Simulation summary

## monoclinic FeCo₃B₄(111) slab (Pm, no. 6), sites: 1
RPA, on RPBE's structures results
RPA adsorption energy of H: -0.32 eV
CO adsorption energy E_ads calculated within the random-phase approximation (RPA): -0.99 eV
E_ads(H) − E_ads(CO) (RPA): 0.67 eV